First-principles data

MoRh2 [Cmcm]; DFT (r2SCAN); net magnetic moment per formula unit 0.00 μB